Computed values

zinc tin antimonide (I-42d, No. 122) by DFT-r2SCAN → volume of the conventional unit cell (16 atoms) 505.0 Å³
Ga1 Lu1 Mn1 (P-62m, No. 189) by DFT-r2SCAN → volume of the conventional unit cell (Z = 3) 173.3 Å³, volume per atom 19.26 Å³
Fe5CoGa2 (Pbam) by DFT-r2SCAN → volume of the conventional unit cell (Z = 2) 193.1 Å³
Ca1 Na4 Sb2 (R-3m, No. 166) by MS-PBEl → volume of the conventional unit cell (hexagonal axes) 623.7 Å³, number of formula units Z 3
gallium vanadate (Cc, No. 9) by DFT-r2SCAN → volume of the conventional unit cell 383.0 Å³, number of formula units Z 4
As2 B5 In1 Sb4 (P3m1, No. 156) by DFT-PBEsol → volume of the conventional unit cell 221.3 Å³, number of atoms in the cell 12, volume per atom 18.44 Å³
F11 K3 Li2 Ti2 (P4mm, No. 99) by r2SCAN+U → volume of the conventional unit cell (72 atoms) 918.0 Å³
CaZrMoO6 (P21212) by DFT-PBE → volume of the conventional unit cell (18 atoms) 241.4 Å³
Ti6ZnAlC2 (P4/mmm) by DFT-PBEsol → volume of the conventional unit cell (Z = 1) 141.0 Å³
Au1 O1 S1 Y1 (Cmme, No. 67) by SevenNet-0 (machine-learned potential) → volume of the conventional unit cell (Z = 4) 285.2 Å³, volume per atom 17.82 Å³
Co1 Na2 O6 Si2 (Fdd2, No. 43) by PBE+U → volume of the conventional unit cell (Z = 8) 1181 Å³
B1 C1 Ca4 Co4 Si2 (C2/m, No. 12) by DFT-PBEsol → volume of the conventional unit cell 407.1 Å³, number of atoms in the cell 24